Computed values

| formula | symmetry | system | expt. | functional | remark | result |
|---|---|---|---|---|---|---|
| trigonal ScCsTe2O8 | P-3m1 | on the lattice of ScCsSe2O8 | - | HSE06 hybrid DFT | doubtful | direction-averaged hole mass mh (harmonic mean) 2.654 m₀ |
| cubic Y4RhAg | F-43m | - | - | r2SCAN meta-GGA | - | average volume per atom 25.6 Å3/atom |
| monoclinic LaCuS2 | P21/c | vacant La site (VLa) | - | r2SCAN with HSE06 band edges | further charges may be stable | transition level ε(+/-) measured from the VBM 0.18 eV; transition level ε(+/-) measured down from the CBM 2.02 eV; transition level ε(-/2-) measured from the VBM 0.56 eV; transition level ε(-/2-) measured down from the CBM 1.63 eV; transition level ε(2-/3-) measured from the VBM 0.62 eV; transition level ε(2-/3-) measured down from the CBM 1.57 eV |
| rhombohedral ordered Mg0.8Hg0.2S | R3m | - | - | r2SCAN meta-GGA | signs depend on the cell's orientation | linear electrooptic coefficient r22 (electronic only) -2.00 pm/V; linear electrooptic coefficient r51 (electronic only) -0.77 pm/V; linear electrooptic coefficient r13 (electronic only) -0.72 pm/V; linear electrooptic coefficient r33 (electronic only) 1.00 pm/V |
| triclinic Ba5V5O14 | P1 | - | - | r2SCAN+U | - | net spin moment 0.29 μB/atom |
| trigonal ordered Mg0.5Zn0.5O | P3m1 | - | Mg0.5Zn0.5O (alloy): band gap = 4.5 eV (film) | r2SCAN meta-GGA | - | theoretical band gap 2.31 eV |
| La4PAsSb2 | P2/m | - | - | HSE06 hybrid DFT | - | lowest optical phonon frequency at Γ (imaginary shown as negative) 70.64 cm-1 |
| triclinic NaCu2TeCl8 | P-1 | - | - | HSE06 hybrid DFT | - | theoretical band gap 0.82 eV |